Computed values

Calculations on intermetallic Mg$_4$Ag$_{15}$Sn (P4/mmm) with DFT (r2SCAN) yield an energy above the convex hull of 13 meV/atom, a cohesive energy (E$_{coh}$) of 2.75 eV/atom, a density of states at the Fermi level of 0.32 per eV per atom, an unrenormalized Sommerfeld coefficient γ$_0$ of 15.4 mJ/(mol K²), a theoretical density of 8.59 g/cc and a spin-orbit-corrected formation energy per atom of -0.092 eV/atom.
Calculations on Sc$_3$PS$_2$ (Immm) with DFT (r2SCAN) yield an energy above the convex hull of 0.0 meV/atom, a cohesive energy (E$_{coh}$) of 5.59 eV/atom, a density of states at the Fermi level of 0.42 per eV per atom, an unrenormalized Sommerfeld coefficient γ$_0$ of 5.94 mJ/(mol K²) and a theoretical density of 3.52 g/cc.
Calculations on Hf3Zr3In2 (Pmmm) with DFT (r2SCAN) yield an energy above the convex hull of 6 meV/atom, a cohesive energy (E$_{coh}$) of 5.36 eV/atom, a density of states at the Fermi level of 0.72 per eV per atom, an unrenormalized Sommerfeld coefficient γ$_0$ of 13.60 mJ/(mol K²), a theoretical density of 9.85 g/cc and a spin-orbit-corrected formation energy per atom of -0.238 eV/atom.
Calculations on intermetallic Ti$_3$VGa$_2$ (Cmmm) with DFT (r2SCAN) yield an energy above the convex hull of 36 meV/atom, a cohesive energy (E$_{coh}$) of 4.48 eV/atom, a density of states at the Fermi level of 0.69 per eV per atom, an unrenormalized Sommerfeld coefficient γ$_0$ of 9.72 mJ/(mol K²) and a theoretical density of 5.92 g/cc.
With PBEsol+DMFT, we obtain for intermetallic TaNb (I4$_1$/amd) a linear specific heat coefficient γ of 6.970 mJ/(mol K²). In the lab, Nb0.5Ta0.5 (alloy, Im-3m) shows a Sommerfeld coefficient of 6.53 mJ/(mol K²).
Calculations on HfPd9Sn2 (P4/mmm) with PBEsol+DMFT yield a linear specific heat coefficient γ of 5.38 mJ/(mol K²).
With r2SCAN+rVV10, harmonic, at constant volume, we obtain for intermetallic SrBi$_3$ (Pm$\bar{3}$m) a harmonic vibrational heat capacity at 298 K calculated with r2SCAN of 98.8 J/(mol K).
Calculations on intermetallic Sc$_2$CoNi (Fm$\bar{3}$m) with DFT (r2SCAN) yield an energy above the convex hull of 11 meV/atom, a cohesive energy (E$_{coh}$) of 4.75 eV/atom, a density of states at the Fermi level of 0.35 per eV per atom, an unrenormalized Sommerfeld coefficient γ$_0$ of 3.24 mJ/(mol K²) and a theoretical density of 5.47 g/cc.
Calculations on intermetallic PdAg$_4$Au$_3$ (C2/m) with DFT (r2SCAN) yield an energy above the convex hull of 24 meV/atom, a cohesive energy (E$_{coh}$) of 3.31 eV/atom, a density of states at the Fermi level of 0.29 per eV per atom, an unrenormalized Sommerfeld coefficient γ$_0$ of 5.44 mJ/(mol K²), a theoretical density of 13.75 g/cc and a spin-orbit-corrected formation energy per atom of -0.077 eV/atom.
With DFT (r2SCAN), we obtain for Sc$_4$GeTe$_3$ (Cmmm) a phonon entropy S$_{ph}$(50 K) of 32.8 J/(mol K), a phonon entropy S$_{ph}$(100 K) of 104.0 J/(mol K), a phonon entropy S$_{ph}$(200 K) of 216.0 J/(mol K), a phonon entropy S$_{ph}$(298 K) of 289.6 J/(mol K), a phonon entropy S$_{ph}$(600 K) of 425.6 J/(mol K) and a phonon entropy S$_{ph}$(1000 K) of 526.4 J/(mol K).
With DFT (r2SCAN), we obtain for intermetallic La$_4$Cu$_3$Ag (Pmm2) an energy above the convex hull of 24 meV/atom, a cohesive energy (E$_{coh}$) of 3.95 eV/atom, a density of states at the Fermi level of 0.76 per eV per atom, an unrenormalized Sommerfeld coefficient γ$_0$ of 14.40 mJ/(mol K²) and a theoretical density of 6.83 g/cc.
With DFT (r2SCAN), we obtain for intermetallic Fe$_2$Pd$_9$Sn (P4/mmm) an energy above the convex hull of 17 meV/atom, a cohesive energy (E$_{coh}$) of 4.38 eV/atom, a density of states at the Fermi level of 0.46 per eV per atom, an unrenormalized Sommerfeld coefficient γ$_0$ of 12.8 mJ/(mol K²), a theoretical density of 11 g/cc and a spin-orbit-corrected formation energy per atom of -0.252 eV/atom.